First-principles data

We ran r²SCAN+rVV10 with HSE06 band edges on V_Se in tungsten sulfoselenide (WSeS) (space group P-3m1, #164) and found that its ZPL for capture of a valence-band hole (initial charge state -1) is 1.05 eV, its structural relaxation energy after a defect of charge -1 captures a hole is 0.11 eV, its avg. phonon energy (h⁺ capture at q = -1) is 20 meV, its HR factor S, lower limit (h⁺ capture, charge state -1) is 5.5, its classical hole capture barrier from the configuration coordinate diagram (initial charge -1) is 2.01 eV and its free-to-bound emission peak (radiative hole capture, initial q = -1) is 0.94 eV.

When RbLiYCl5 (space group C2/c, #15) is calculated with r²SCAN+rVV10, the ΔE(VB1–VB2) is 0.00 eV.

We ran HSE06+SOC on the junction between Al0.5625Ga0.4375As0.8125Sb0.1875 and Ge, pseudomorphic on Ge(110) and found that its valence band offset (Al0.5625Ga0.4375As0.8125Sb0.1875 relative to Ge) is -0.624 eV, its calculated bandgap of Al0.5625Ga0.4375As0.8125Sb0.1875 is 1.473 eV and its calculated bandgap of Ge is 0.716 eV.

When NbNiRu (space group Amm2, #38) is calculated with r²SCAN, the elastic stiffness C44 is 133 GPa, the elastic stiffness C55 is 89.6 GPa and the elastic stiffness C66 is 139 GPa.

When V_Cu⁰ in Cu2MgSiTe4 (space group I-42m, #121) (Cu-rich) is calculated with r²SCAN+rVV10, the unrelaxed E_form is 0.41 eV.

When KTlAl2Cl8 (space group R-3, #148) is calculated with r²SCAN shifted to the HSE06 gap+SOC, the direct-transition absorption onset at α = 1 × 10⁴ cm⁻¹ is 5.98 eV, the calculated offset of the absorption onset above the band gap is 0.05 eV, the direct-transition absorption onset at α = 10 × 10⁴ cm⁻¹ is 5.98 eV, the direct optical absorption coefficient α at λ = 589 nm is 0.00 per μm and the ideal solar cell efficiency for a 0.5 μm thick absorber with direct absorption only is 0.0 %.

When La3TiN4 (space group Pmn2_1, #31) is calculated with r²SCAN, the average Bader volume of La is 22.9 Å3, the average Bader volume of Ti is 9.2 Å3 and the average Bader volume of N is 17.9 Å3.

When Ba2Au6InAl (space group C2/m, #12) is calculated with r²SCAN, the average volume per atom is 26.0 Å^3/atom.